First-principles data

PET-OMat-S (machine-learned potential) predicts that Ru5Pt2Si2Ge2 in P3m1 has a volume of the conventional unit cell of 166.3 Å³ and a number of atoms in the cell of 11.
DFT-r2SCAN gives tetragonal AgLiCdSiS4 in I-4, #82 a volume of the conventional unit cell of 341.0 Å³ and a number of atoms in the cell of 16.